| Crystal | Symmetry | Functional | Result |
|---|---|---|---|
| Ca3HfPd4 | P4/mmm | DFT (r2SCAN) | interband ε2 at 3 eV 5.0; interband ε2 at 5 eV 6.8 |
| GaAg2La2 | C2/m, #12 | DFT (r2SCAN) | interband ε2 at 3 eV 6.9; interband ε2 at 5 eV 6.6 |
| Sn6Mg5Ca | C2/m, #12 | DFT (r2SCAN) | interband ε2 at 0.5 eV 73; interband ε2 at 0.75 eV 51; interband ε2 at 1 eV 32; interband ε2 at 1.25 eV 21; interband ε2 at 1.5 eV 21; interband ε2 at 2 eV 24 |
| Y3Mg3CuGa2 | P-62m | DFT (r2SCAN) | interband ε2 at 3 eV 8.5; interband ε2 at 5 eV 7.5 |
| PtRhNi2Si2 | P4mm, #99 | DFT (r2SCAN) | interband ε2 at 3 eV 15; interband ε2 at 5 eV 10 |
| NiMgY | P-62m, #189 | DFT (r2SCAN) | interband ε2 at 0.5 eV 88; interband ε2 at 0.75 eV 61; interband ε2 at 1 eV 34; interband ε2 at 1.25 eV 24; interband ε2 at 1.5 eV 21; interband ε2 at 2 eV 20 |
| Mg4AgAu5 | P4/mmm | DFT (r2SCAN) | interband ε2 at 3 eV 3.0; interband ε2 at 5 eV 3.0 |
| Ti2C | P-3m1 | DFT (r2SCAN) | interband ε2 at 3 eV 14; interband ε2 at 5 eV 7.4 |
| Ir4Sc3P4 | Immm, #71 | DFT (r2SCAN) | interband ε2 at 3 eV 18; interband ε2 at 5 eV 11 |
| In2PtPd3Te6 | P-3m1, #164 | r²SCAN+rVV10 | interband ε2 at 0.5 eV 42; interband ε2 at 0.75 eV 37; interband ε2 at 1 eV 52; interband ε2 at 1.25 eV 49; interband ε2 at 1.5 eV 40; interband ε2 at 2 eV 23 |
| Sc4HfRu5 | P4/mmm | DFT (r2SCAN) | interband ε2 at 3 eV 13; interband ε2 at 5 eV 13 |
| ZrCuZn2 | F-43m | DFT (r2SCAN) | interband ε2 at 3 eV 15; interband ε2 at 5 eV 14 |
| Pt8La3Ca | R3m, #160 | DFT (r2SCAN) | interband ε2 at 3 eV 17; interband ε2 at 5 eV 8.7 |
| GaTi4SiC2 | P-6m2, #187 | DFT (r2SCAN) | interband ε2 at 0.5 eV 44; interband ε2 at 0.75 eV 33; interband ε2 at 1 eV 28; interband ε2 at 1.25 eV 26; interband ε2 at 1.5 eV 27; interband ε2 at 2 eV 18 |
| Ba4N2F | R-3m | r²SCAN+rVV10 | interband ε2 at 3 eV 5.8; interband ε2 at 5 eV 3.2 |
| Al6CrTi | P4/mmm, #123 | DFT (r2SCAN) | interband ε2 at 0.5 eV 42; interband ε2 at 0.75 eV 49; interband ε2 at 1 eV 38; interband ε2 at 1.25 eV 31; interband ε2 at 1.5 eV 29; interband ε2 at 2 eV 27 |
| YGa4Al | Pmma | DFT (r2SCAN) | interband ε2 at 3 eV 14; interband ε2 at 5 eV 5.2 |
| Ga5CoU | P4/mmm, #123 | DFT (r2SCAN) | interband ε2 at 0.5 eV 32; interband ε2 at 0.75 eV 31; interband ε2 at 1 eV 27; interband ε2 at 1.25 eV 26; interband ε2 at 1.5 eV 27; interband ε2 at 2 eV 26 |
| MoHf4Ge3 | I4/mcm, #140 | DFT (r2SCAN) | interband ε2 at 0.5 eV 60; interband ε2 at 0.75 eV 45; interband ε2 at 1 eV 35; interband ε2 at 1.25 eV 30; interband ε2 at 1.5 eV 23; interband ε2 at 2 eV 17 |
| CaSrGe4 | Immm, #71 | DFT (r2SCAN) | interband ε2 at 3 eV 12; interband ε2 at 5 eV 6.9 |
| Al2NbZr | P4/mmm, #123 | DFT (r2SCAN) | interband ε2 at 0.5 eV 47; interband ε2 at 0.75 eV 44; interband ε2 at 1 eV 29; interband ε2 at 1.25 eV 24; interband ε2 at 1.5 eV 21; interband ε2 at 2 eV 13 |
| Al4Ga3Nb2 | C2/m, #12 | DFT (r2SCAN) | interband ε2 at 0.5 eV 20; interband ε2 at 0.75 eV 19; interband ε2 at 1 eV 23; interband ε2 at 1.25 eV 19; interband ε2 at 1.5 eV 22; interband ε2 at 2 eV 28 |
| Pd6Sc5Ca | Cmmm, #65 | DFT (r2SCAN) | interband ε2 at 0.5 eV 30; interband ε2 at 0.75 eV 16; interband ε2 at 1 eV 22; interband ε2 at 1.25 eV 15; interband ε2 at 1.5 eV 8.3; interband ε2 at 2 eV 5.5 |
| ScCaGe | P4/nmm, #129 | DFT (r2SCAN) | interband ε2 at 3 eV 12; interband ε2 at 5 eV 6.3 |
| Fe2ZrSc | P4/mmm, #123 | DFT (r2SCAN) | interband ε2 at 0.5 eV 61; interband ε2 at 0.75 eV 27; interband ε2 at 1 eV 16; interband ε2 at 1.25 eV 17; interband ε2 at 1.5 eV 15; interband ε2 at 2 eV 15 |
| SnRhNb14 | Cmmm, #65 | DFT (r2SCAN) | interband ε2 at 0.5 eV 154; interband ε2 at 0.75 eV 85; interband ε2 at 1 eV 56; interband ε2 at 1.25 eV 43; interband ε2 at 1.5 eV 35; interband ε2 at 2 eV 25 |
| PdAgF4 | I4/mcm, #140 | DFT (r2SCAN) | interband ε2 at 3 eV 0.47; interband ε2 at 5 eV 1.8 |
| InZr2 | C2/m, #12 | DFT (r2SCAN) | interband ε2 at 3 eV 17; interband ε2 at 5 eV 8.7 |
| Sn4AsSe3 | I4/mmm, #139 | r²SCAN+rVV10 | interband ε2 at 0.5 eV 51; interband ε2 at 0.75 eV 22; interband ε2 at 1 eV 19; interband ε2 at 1.25 eV 18; interband ε2 at 1.5 eV 27; interband ε2 at 2 eV 43 |
| Au4La3Si4 | Immm, #71 | DFT (r2SCAN) | interband ε2 at 3 eV 12; interband ε2 at 5 eV 9.3 |
| GaIr2MgBa2 | Ibam, #72 | DFT (r2SCAN) | interband ε2 at 0.5 eV 48; interband ε2 at 0.75 eV 24; interband ε2 at 1 eV 21; interband ε2 at 1.25 eV 20; interband ε2 at 1.5 eV 21; interband ε2 at 2 eV 19 |
| CuSc2SeS3 | R-3m | DFT (r2SCAN) | interband ε2 at 3 eV 9.0; interband ε2 at 5 eV 6.2 |